Computed values

DFT (r2SCAN) gives CaPdSn₄ (space group P2₁/m) a Pd quadrupolar coupling magnitude of 16.5 MHz and a highest Pd NQR frequency of 4.89 MHz. DFT (r2SCAN) gives BaPdZnIn (space group R3m) a Pd quadrupolar coupling magnitude of 160 MHz, a highest Pd NQR frequency of 47.9 MHz, a Vzz at the Zn nucleus of 10.0 ×10²¹ V/m², a η of the EFG at Zn of 0.00, a Zn quadrupolar coupling magnitude of 29.6 MHz and a highest Zn NQR frequency of 8.88 MHz.